DFT results

| Compound | Space group | Method | Fraction of hole scattering due to polar phonons in the pure crystal at 600 K [%] | Ratio of the maximum p-type power factor along the best axis to the worst-axis power factor at the same carrier concentration (AMSET, 600 K) | Peak thermoelectric power factor (PF) for holes along the most favorable axis calculated with AMSET at 600 K [μW/(cm K²)] | Hole conductivity σ$_{p}$ from AMSET (10¹⁹ holes/cm³, 600 K) [S/cm] | AMSET-calculated mobility at 600 K for a hole concentration of 10¹⁹ cm⁻³ [cm²/(V s)] |
|---|---|---|---|---|---|---|---|
| SrBiO3 | P21/c | AMSET without the carriers' screening of phonons (r2SCAN's bands fitted to HSE06's, with spin-orbit coupling) | 97 | 1.4 | 11.6 | 8 | 5 |